LiScGe (lithium scandium germanide) in P4/nmm was studied in DFT (r2SCAN), where its unit-cell volume equals 107.5 Å³, its number of atoms in the cell equals 6 and its volume per atom equals 17.92 Å³. Within vdW-DF3-opt2, Sn3CdO4 (tin cadmium oxide) in Amm2 is found to have a unit-cell volume (Z = 2) of 277.9 Å³. GeSi5 in P31m was studied in GFN1-xTB (tight binding), where its unit-cell volume (12 atoms) equals 268.6 Å³. Within DFT (r2SCAN), Cu2CdSnTe3S in Cm is found to have a unit-cell volume of 444.1 Å³ and a number of formula units Z of 2. Rb4IrS4 (rubidium iridium sulfide) in C2/m was studied in DFT (r2SCAN) (remark: not the ground state), where its unit-cell volume equals 579.6 Å³ and its number of formula units Z equals 2. AlB2 in P6/mmm was studied in DFT (LDA), where its unit-cell volume equals 24.62 Å³ and its number of formula units Z equals 1. Within SevenNet-0+D3(BJ) (machine-learned potential), ZnSnO2 (zinc tin oxide) in Imma is found to have a unit-cell volume of 255.3 Å³ and a number of atoms in the cell of 16. Within rev-vdW-DF2, SeO2 (selenium(IV) oxide) in P2_12_12_1 is found to have a unit-cell volume of 173.9 Å³ and a number of formula units Z of 4. Within DFT (r2SCAN), La3Ta2N6 (lanthanum tantalum nitride) in I4/mmm is found to have a unit-cell volume (Z = 2) of 334.2 Å³ and a volume per atom of 15.19 Å³. Within r2SCAN+U, CrF4 in Cc is found to have a unit-cell volume of 730.4 Å³ and a number of atoms in the cell of 40. Within DFT (PBE), Cs3SbAsI9 in P3m1 is found to have a unit-cell volume of 665.2 Å³ and a number of formula units Z of 1. Hf2CS in R3m was studied in DFT (PBEsol), where its unit-cell volume (hexagonal axes) equals 173.5 Å³ and its number of atoms in the cell equals 12. Within BLYP, intermetallic Hf3Rh5 in Pbam is found to have a unit-cell volume of 275.9 Å³ and a number of atoms in the cell of 16. Within r2SCAN+rVV10, intermetallic HfZr2Rh3 in Cmcm is found to have a unit-cell volume of 424.1 Å³ and a number of atoms in the cell of 24. W3Mo3Al2C4 (tungsten molybdenum aluminum carbide) in P-3m1 was studied in DFT (PBEsol), where its unit-cell volume equals 147.3 Å³, its number of formula units Z equals 1 and its volume per atom equals 12.27 Å³. Within hybrid DFT (HSE06), Au2AgPd7Sn2 in Cm is found to have a unit-cell volume of 395.3 Å³, a number of atoms in the cell of 24 and a volume per atom of 16.47 Å³. intermetallic MnPt6Zn5 in Cmmm was studied in DFT (r2SCAN), where its unit-cell volume (Z = 2) equals 342.5 Å³. Zn2SSe in P6_3mc was studied in DFT (PBEsol), where its unit-cell volume equals 166.4 Å³ and its number of formula units Z equals 2. LaOs2B2 in Fddd was studied in DFT (r2SCAN), where its unit-cell volume (40 atoms) equals 615.2 Å³. Au3AgCu2 in P4/mmm was studied in hybrid DFT (HSE06), where its unit-cell volume (Z = 1) equals 94.19 Å³. Within DFT (PBEsol), ScTiN (scandium titanium nitride) in P-6m2 is found to have a unit-cell volume (Z = 2) of 81.28 Å³. Cs3TaSnSb4 (cesium tantalum tin antimonide) in P2_1 was studied in DFT (r2SCAN), where its unit-cell volume equals 824.4 Å³ and its number of atoms in the cell equals 18. Ta2MoSi6 in C222 was studied in DFT (PBE), where its unit-cell volume equals 257.5 Å³ and its number of atoms in the cell equals 18. Within vdW-DF-C09, NaGaS2 (sodium gallium sulfide) in P-3m1 is found to have a unit-cell volume of 75.12 Å³, a number of formula units Z of 1 and a volume per atom of 18.78 Å³.